Crystal  Symmetry  Theory  Result
alpha-titanium  -  GFN1-xTB (tight binding)  unit cell volume 36.51 Å³; number of atoms in the cell 2
SrHgC2O6  R-3  PBEsol  conventional cell volume (hexagonal axes, Z = 3) 398.1 Å³; volume per atom 13.27 Å³
orthorhombic IrPtNi₂Si₅  Imm2, No. 44  SevenNet-l3i5 (machine-learned potential)  cell volume 262.8 Å³; number of atoms in the cell 18
YInS2  P63/mmc  HSE06  conventional cell volume 205.9 Å³; number of formula units Z 2
tetragonal MgSnO₂  P4₂mc, No. 105  r2SCAN  volume of the unit cell (16 atoms) 284.2 Å³
tetragonal Zn₂SiSe₄  I-4, No. 82  r²SCAN+rVV10  unit cell volume 319.5 Å³; number of atoms in the cell 14; volume per atom 22.82 Å³
orthorhombic TiSi₂P₂SeS  Pnma, No. 62  r2SCAN  unit cell volume (Z = 4) 612.9 Å³
trigonal titania (TiO₂)  P3₁21, No. 152  PBE  unit cell volume (Z = 3) 181.0 Å³